Simulation summary

CdSb6S8I4 in P-1 by r2SCAN+rVV10 => magnetic moment 0.00 μB per formula unit
CsCuTeS3 in P2_13 by r2SCAN+rVV10 => magnetic moment 0.00 μB per formula unit
PaAuIn in F-43m by r²SCAN => magnetic moment 0.00 μB per formula unit
AgMn2AsTe4 in I-42m by AM05 (remark: not the ground state) => magnetic moment 9.79 μB per formula unit